C14H15BrClN3O3 [#2] by r²SCAN+rVV10 => electron mass (along c) 1.1 m_e, electron mass (at 26° from [111]) 49 m_e
ScNaK2Cl6 [#14] by r²SCAN+rVV10 => electron mass (at 8° from the normal to the ab plane) 10 m_e, electron mass (along b) 12 m_e, electron mass (at 8° from a) 21 m_e
NbKCs2Te4 [#121] by r²SCAN+rVV10 => electron mass (in the ab plane) 0.82 m_e, electron mass (along c) 1.1 m_e
Zn4MnS5 [Cm] by r2SCAN => electron mass (along b) 0.25 m_e, electron mass (at 17° from [101]) 0.28 m_e, electron mass (at 2° from [10−1]) 0.32 m_e
BiPrTl2S4 [#10] by r²SCAN+rVV10 => electron mass (along b) 0.19 m_e, electron mass (along [101]) 0.21 m_e, electron mass (at 5° from [10−1]) 0.75 m_e
PdCuBi2O6 [#14] by r2SCAN => electron mass (at 3° from a) 0.66 m_e, electron mass (along b) 2.2 m_e, electron mass (at 3° from the normal to the ab plane) 12 m_e
Ba6P3Br2Cl [#164] by r²SCAN+rVV10 => electron mass (in the ab plane) 0.48 m_e, electron mass (along c) 0.49 m_e
formic acid (CH2O2) [Pna21] by r²SCAN+rVV10 => electron mass (along c) 2.3 m_e, electron mass (along b) 3.3 m_e, electron mass (along a) 4.6 m_e
AuBiF8 [#11] by r²SCAN+rVV10 => electron mass (along b) 1.1 m_e, electron mass (at 10° from c) 3.1 m_e, electron mass (at 10° from the normal to the bc plane) 9.9 m_e
InAg2LaF8 [#10] by r2SCAN => electron mass (at 9° from the normal to the ab plane) 0.50 m_e, electron mass (at 9° from a) 0.54 m_e, electron mass (along b) 0.62 m_e
Cs4TeS [P4/mmm] by r²SCAN+rVV10 => electron mass (in the ab plane) 0.40 m_e, electron mass (along c) 0.34 m_e
zinc(II) sulfate (ZnSO4) [#82] by r2SCAN => electron mass (in the ab plane) 0.60 m_e, electron mass (along c) 0.56 m_e
RhCaIO6 [#163] by r2SCAN => electron mass (in the ab plane) 1.3 m_e, electron mass (along c) 0.98 m_e
CrBiCa2O6 [#36] by r²SCAN+U => electron mass (along c) 8.4 m_e, electron mass (along b) 15 m_e, electron mass (along a) 43 m_e
Na3FeSiO7C [#11] by r²SCAN+U => electron mass (along a) 7.5 m_e
caesium hexafluorozirconate (Cs2ZrF6) [#164] by r2SCAN => electron mass (in the ab plane) 13 m_e, electron mass (along c) 7.1 m_e